{"formula": "KPb2Cl5", "sg": "P21/c", "case": "on the r2SCAN+rVV10 structure", "measured": "band gap = 4.79 eV (monoclinic)", "xc": "evGW0", "remark": "it relaxed far from the starting structure", "calculated band gap [eV]": 5.84}
{"formula": "InSb2S4F", "sg": "C2/m", "xc": "r2SCAN+rVV10", "K/G": 1.63, "compressional wave velocity [km s⁻¹]": 3.48, "shear wave velocity [km s⁻¹]": 2.02, "average acoustic velocity [km s⁻¹]": 2.24, "Debye temperature θ_D [K]": 235, "theoretical minimum κ_L [W/mK]": 0.52}
{"formula": "orthorhombic Rh4Sc3P4", "sg": "Immm", "xc": "r²SCAN", "mean Bader atomic volume of scandium [Å^3]": 10.3, "mean Bader atomic volume of rhodium [Å^3]": 16.4, "mean Bader atomic volume of phosphorus [Å^3]": 16.9}
{"formula": "rhombohedral TiFeBiCaO6", "sg": "R3", "xc": "r2SCAN+U", "remark": "without LO-TO splitting", "highest Γ-point phonon frequency [cm^-1]": 739}
{"formula": "orthorhombic Cu2IrY6", "sg": "Immm", "xc": "r²SCAN", "unscreened Drude plasma frequency ħω_p [eV]": 1.94, "minimum unscreened plasma energy over polarizations [eV]": 1.56, "lowest plasmon energy [eV]": 12.27, "localized surface plasmon resonance quality factor −ε_1/ε_2 at 633 nm": 0.07, "total solar absorptance of an opaque surface [%]": 44, "T_lum (film thickness 10 nm) [%]": 24}
{"formula": "GaAlPAs", "sg": "Pmm2", "case": "+2.25% biaxial strain in the (100) plane", "xc": "PBEsol", "longest Ga–X distance (X = first-shell neighbor) [Å]": 2.476, "relative change in the (100) interplanar spacing [%]": -1.200}
{"formula": "tetragonal AlNi5P", "sg": "P4/mmm", "xc": "r²SCAN", "intraband plasma frequency [eV]": 3.00, "Fermi-surface rms average of v_F [×10⁵ m/s]": 5.14, "product of electrical resistivity ρ and carrier mean free path λ [×10⁻¹⁶ Ω m²]": 29.6, "ω_p,min [eV]": 2.81, "maximum plasma frequency [eV]": 3.35, "product of resistivity and electron mean free path along the most favourable axis [×10⁻¹⁶ Ω m²]": 23.2}
{"formula": "W3Cr13", "sg": "Amm2", "xc": "r²SCAN", "⟨q_Bader⟩(W) [e]": -0.57, "⟨q_Bader⟩(Cr) [e]": 0.13}
{"formula": "orthorhombic UPaLiSe4", "sg": "Imma", "xc": "r2SCAN+rVV10", "6d orbital population per Pa atom (occupied states)": 2.4, "5f orbital population per Pa atom (occupied states)": 1.8, "barycentre of the filled part of the Pa 5f band referenced to the valence band edge E_v [eV]": -1.17, "6d orbital population per U atom (occupied states)": 2.0, "5f orbital population per U atom (occupied states)": 3.1, "barycentre of the filled part of the U 5f band referenced to the valence band edge E_v [eV]": -0.37}
{"formula": "monoclinic Zn2CdSb3", "sg": "P2_1/c", "case": "temperature: 300", "xc": "r²SCAN", "c-axis κ_lat at room temperature from first-principles Boltzmann transport (r²SCAN) [W/mK]": 1.71}
{"formula": "PbTiO3", "sg": "P2/c", "measured": "PbTiO3 (P4mm): electronic permittivity = 7 (300 K); PbTiO3 (tetragonal, P4mm): refractive index = 2.75 (at 589 nm)", "xc": "r2SCAN shifted to the HSE06 gap", "n_∞": 2.07, "optical permittivity ε_opt": 4.30, "index of refraction at 589 nm": 2.14, "birefringence Δn at long wavelengths": 0.147, "optical birefringence at 589 nm": 0.162, "Abbe coefficient": 24}
{"formula": "Cd0.625Sn0.375Se", "sg": "P6_3mc", "case": "random-alloy phase", "xc": "HSE06", "remark": "The cell didn't keep the structure that is given, since its atoms moved up to 2.0 Å from their sites and it was strained by 6%, so its values are those of a distorted form", "calculated band gap in the presence of spin-orbit coupling [eV]": 1.51}